Computed values

Within MS-B86bl, a neutral Hf vacancy in HfFe4Pt (F-43m) (24-atom cell, from the pure elements) (remark: doubtful: it includes the strain energy of another functional's geometry) is found to have a defect formation energy of 4.5 eV. The V_Ir⁰ defect in Zr₅Ir₃ (P6₃/mcm) (Ir-rich conditions) was studied in r2SCAN, where its defect formation energy equals 3.5 eV.